Calculated properties

Q: What does r²SCAN give for tetragonal Ni$_{5}$InSb (P4/mmm)?
A: The density of states at the Fermi level with spin-orbit coupling is 0.28 per eV per atom.

Q: What does r²SCAN give for monoclinic CaEu$_{2}$MoO$_{6}$ (P2$_{1}$/c)?
A: The volume is 13.4 Å³/atom.

Task: estimate the r²SCAN with HSE06's shift result for amorphous Si63Sr20Mg17 oxide (remark: a learned potential made the glass).
Answer: calculated Tauc band gap 5.953 eV and n at 633 nm 1.576

Task: estimate the r²SCAN+rVV10 result for tetragonal Ba$_{2}$InO$_{3}$I (P4/nmm).
Answer: energy spacing of the two uppermost valence bands 0.00 eV

Q: What does r²SCAN with HSE06 band edges give for the point defect $\mathrm{Sm_{Ca}}$ in triclinic Ca$_{4}$TiN$_{4}$ (P-1) (2i, frac. coords. 0.27 0.52 0.93, growth conditions minimizing the defect's E$_{form}$)?
A: The formation energy for E$_{F}$ in the middle of the band gap is -0.49 eV.

Task: estimate the r²SCAN result for Cs2CaP4O12 (I-4).
Answer: enthalpy of formation -2.56 eV per atom

Q: What does r²SCAN+rVV10 give for rhombohedral CaLaPTe (R3m)?
A: The rate of change of the band gap with pressure is -44.6 meV/GPa, the calculated band gap volume deformation potential is 2.47 eV, the calculated rate of change of the minimum vertical gap with the natural logarithm of volume is 2.05 eV and the hydrostatic bulk modulus is 55.4 GPa.

Q: What does PET-OMAD-S (machine-learned potential) give for rhombohedral Ga$_{4}$In$_{3}$N$_{7}$ (R3m)?
A: The elastic tensor component C$_{44}$ is 57.48 GPa, the ν$_{H}$ is 0.301, the empirically estimated Vickers hardness is 10.54 GPa, the polycrystalline P-wave velocity is 6.133 km s⁻¹, the transverse elastic wave velocity in the polycrystal is 3.272 km s⁻¹ and the θ$_{D}$ from elastic constants is 461.3 K.

Task: estimate the r²SCAN+rVV10 result for orthorhombic BaIn$_{2}$ThCl$_{8}$ (Pmmm).
Answer: occupation n_5p per Ba atom 6.0, DOS-weighted average of E − E$_{VBM}$ over occupied Ba 5p states -12.08 eV, occupation n_5s per In atom 1.9, DOS-weighted average of E − E$_{VBM}$ over occupied In 5s states -1.94 eV, occupation n_5p per In atom 0.7 and occupation n_6d per Th atom 1.9

Q: What does r²SCAN give for Y2Pt3GaSi4 (P-4m2)?
A: The occupation n_4d per Y atom is 2.2, the centroid of the occupied Y 4d PDOS (E$_{F}$ = 0) is -3.01 eV, the occupation n_5d per Pt atom is 8.9, the centroid of the occupied Pt 5d PDOS (E$_{F}$ = 0) is -4.75 eV, the occupation n_4s per Ga atom is 1.0 and the centroid of the occupied Ga 4s PDOS (E$_{F}$ = 0) is -7.95 eV.

Task: estimate the HSE06 result for hexagonal NbAuAl (P6$_{3}$/mmc).
Answer: softest optical mode frequency at q = 0 (negative if unstable) 66.32 cm⁻¹

Task: estimate the PBEsol+SOC result for tetragonal LaIn$_{2}$Al$_{2}$ (I4/mmm).
Answer: density of states within about 0.2 eV of the Fermi energy 0.547 states/eV per atom

Task: estimate the AM05 result for orthorhombic TaRh$_{3}$Co$_{3}$Al (Amm2).
Answer: density of states within about 0.2 eV of the Fermi energy 0.992 states/eV per atom

Task: estimate the HSE06 result for triclinic SrMgFe(PO$_{4}$)$_{2}$ (P-1).
Answer: calculated bandgap 4.02 eV

Q: What does r²SCAN+rVV10 give for triclinic C$_{14}$H$_{10}$F$_{2}$O$_{4}$S$_{2}$ (P-1)?
A: The energy spacing of the two uppermost valence bands is 0.09 eV.

Task: estimate the r²SCAN+rVV10 result for Na2MgZr(PO4)2(SO4) (Cc).
Answer: volume 13.0 Å³/atom

Task: estimate the r²SCAN+rVV10 result for a tetragonal CaNi$_{2}$As$_{2}$(103) slab (I4/mmm) (non-spin-polarized).
Answer: γ$_{surf}$ 0.87 J/m²

Q: What does r²SCAN give for Sr2AlNbO6 (Fm-3m) (remark: of the electrons alone, at long wavelengths)?
A: The refractive index n is 2.05.

Task: estimate the r²SCAN result for the neutral point defect $\mathrm{C_{i}}$ in rhombohedral SrNiCu$_{2}$ (R3m) (32-site supercell).
Answer: greatest distance moved by any host atom 0.661 angstrom

Task: estimate the r²SCAN+U result for cubic LaCu$_{3}$Mn$_{4}$O$_{12}$ (Im-3).
Answer: saturation magnetisation μ_0M_s 0.59 T and spin polarization at the Fermi level 100 %

Task: estimate the r²SCAN+rVV10 result for NH4Sc(NH3)F4 (C2).
Answer: energy spacing of the two uppermost valence bands 0.90 eV

Task: estimate the r²SCAN result for monoclinic GeIrS (P2$_{1}$/c).
Answer: electron effective mass along [010] 0.59 mₑ, electron effective mass along a direction 4° from [101] 0.89 mₑ and electron effective mass along a direction 6° from [10−1] 1.2 mₑ

Q: What does PBEsol give for tetragonal Li$_{3}$BiS$_{4}$ (I-42m) (remark: doubtful: two programs disagree under PBEsol)?
A: The directionally averaged hole effective mass (harmonic mean) is 0.590 mₑ.

Q: What does r²SCAN give for orthorhombic Sc$_{6}$Co$_{2}$Zn (Immm)?
A: The magnetic moment per atom is 0.00 μB/atom.

Q: What does PBEsol give for rhombohedral SrHfTaVCo$_{2}$RuSb$_{4}$ (R3m)?
A: The magnetic moment per atom is 0.00 μB/atom.

Q: What does vdW-DF3-opt1 give for hexagonal YFCl$_{2}$ (P6$_{3}$/mmc) (at the lattice parameters of YFBr$_{2}$)?
A: The softest optical mode frequency at q = 0 (negative if unstable) is 12.34 cm⁻¹.

Task: estimate the r²SCAN+U result for rhombohedral Ba$_{2}$La$_{2}$MnW$_{2}$O$_{12}$ (R-3m) (remark: has imaginary modes; without LO-TO splitting).
Answer: highest phonon wavenumber at q = 0 (without LO–TO splitting) 845 cm⁻¹

Q: What does r²SCAN+rVV10 give for RbCaPS4 (P21/m)?
A: The calculated min. direct gap is 3.09 eV.

Task: estimate the r²SCAN result for monoclinic Ba$_{8}$NiIn$_{2}$ (C2/m).
Answer: calculated bandgap 0.00 eV

Q: What does r²SCAN+rVV10 give for orthorhombic LiSrBi (Pnma) (at T = 300 K)?
A: The frequency ω at which the normalized cumulative κ$_{L}$ reaches 50% is 45 cm⁻¹ and the frequency ω at which the normalized cumulative κ$_{L}$ reaches 90% is 75 cm⁻¹.

Task: estimate the r²SCAN+rVV10 result for BaCuBi2 (Cmcm).
Answer: magnitude of the Cu quadrupole coupling constant 7.23 MHz and highest Cu NQR frequency 3.69 MHz

Q: What does HSE06 give for monoclinic GaAs$_{3}$O$_{9}$ (Cc)?
A: The ion-clamped dielectric constant is 2.98, the refractive index n is 1.73, the n$_{max}$ − n$_{min}$ is 0.020, the optical reflectivity at photon energies below E$_{g}$ is 0.071 and the electronic contribution to the polarizability is 16.5 Å³ per formula unit.